Simulation summary

compound & theory & remark & n-type Schottky barrier [eV] & p-type Schottky barrier [eV] \\
\hline
hexagonal PdTe(10-10)/cubic BaZrO3(100), coincidence cell 2 & r2SCAN+rVV10 with HSE06 band edges & this method failed a lab check: a barrier's change between two metals on one substrate & 2.35 & 2.33 \\